Simulation summary

Compound	Symmetry	Theory	Result
InSbS4	P2/m	r²SCAN+rVV10	isochoric specific heat capacity (298 K) 0.373 J/(g K)
ordered RhSn0.5Si0.5	P21/c, #14	r2SCAN meta-GGA	first-neighbor distance r(Rh–Si) 2.39 Å; first-neighbor distance r(Rh–Sn) 2.68 Å